We ran r²SCAN on Nb2RhAu in P4/mmm and found that its total DOS at the Fermi energy calculated with SOC is 0.63 per eV per atom.
When Ta3Fe8Ga in P3m1 is calculated with r²SCAN, the total DOS at the Fermi energy calculated with SOC is 0.56 per eV per atom.
We ran r²SCAN on Al3Co4Ta in I4/mmm, no. 139 and found that its total DOS at the Fermi energy calculated with SOC is 0.25 per eV per atom and its binding energy per atom relative to free atoms (SOC included) is 5.10 eV per atom.
When Ga5Pt4La2 in Fmmm, no. 69 is calculated with r²SCAN, the total DOS at the Fermi energy calculated with SOC is 0.31 per eV per atom.
We ran r²SCAN on HfIrAl in P-62m and found that its total DOS at the Fermi energy calculated with SOC is 0.44 per eV per atom and its binding energy per atom relative to free atoms (SOC included) is 6.34 eV per atom.
We ran r2SCAN+rVV10 on YSnOS2 in P4/nmm and found that its total DOS at the Fermi energy calculated with SOC is 0.13 per eV per atom.
When IrV2C in R-3m, no. 166 is calculated with r²SCAN, the total DOS at the Fermi energy calculated with SOC is 0.73 per eV per atom and the binding energy per atom relative to free atoms (SOC included) is 6.42 eV per atom.
We ran r²SCAN on Sc2Pd9Sn in P4/mmm and found that its total DOS at the Fermi energy calculated with SOC is 0.48 per eV per atom.
We ran r²SCAN on Sc2Rh5Ir in Pbam and found that its total DOS at the Fermi energy calculated with SOC is 0.91 per eV per atom and its binding energy per atom relative to free atoms (SOC included) is 5.74 eV per atom.
When CrCu2Cs2Te4 in C2/m, no. 12 is calculated with r2SCAN+rVV10, the total DOS at the Fermi energy calculated with SOC is 0.31 per eV per atom.
When Sn3NiCa in I4mm, no. 107 is calculated with r²SCAN, the total DOS at the Fermi energy calculated with SOC is 0.31 per eV per atom.
We ran r²SCAN on Ga4Ir3NiSr2 in P-4m2, no. 115 and found that its total DOS at the Fermi energy calculated with SOC is 0.40 per eV per atom.
When Sr3Ir2As4 in C2/m is calculated with r²SCAN, the total DOS at the Fermi energy calculated with SOC is 0.39 per eV per atom.
We ran r2SCAN+rVV10 on In2ScYTe4 in P2/m, no. 10 and found that its total DOS at the Fermi energy calculated with SOC is 0.08 per eV per atom.
When SnFe8 in I4/mmm, no. 139 is calculated with r²SCAN, the total DOS at the Fermi energy calculated with SOC is 0.68 per eV per atom.
When ScIrTe in F-43m is calculated with r²SCAN, the total DOS at the Fermi energy calculated with SOC is 0.00 per eV per atom.
We ran r²SCAN on Bi2Ir2O7 in Fd-3m and found that its total DOS at the Fermi energy calculated with SOC is 0.34 per eV per atom.
We ran r²SCAN on La4Ge2Bi in I-42d and found that its total DOS at the Fermi energy calculated with SOC is 0.65 per eV per atom.
We ran r²SCAN on In2IrZr6 in P-62m, no. 189 and found that its total DOS at the Fermi energy calculated with SOC is 1.06 per eV per atom.
When Pa2CeTlO8 in I-4m2, no. 119 is calculated with r²SCAN, the total DOS at the Fermi energy calculated with SOC is 0.48 per eV per atom.
We ran r²SCAN on V2Rh6Ir in C2/m and found that its total DOS at the Fermi energy calculated with SOC is 0.98 per eV per atom and its binding energy per atom relative to free atoms (SOC included) is 5.56 eV per atom.
We ran r²SCAN on Pt4Sr2GeSi3 in P-4m2, no. 115 and found that its total DOS at the Fermi energy calculated with SOC is 0.42 per eV per atom.
When Ir3W in Pmmn, no. 59 is calculated with r²SCAN, the total DOS at the Fermi energy calculated with SOC is 0.55 per eV per atom and the binding energy per atom relative to free atoms (SOC included) is 7.02 eV per atom.
We ran r²SCAN on Zr2Si2TeSe in P4mm, no. 99 and found that its total DOS at the Fermi energy calculated with SOC is 0.15 per eV per atom.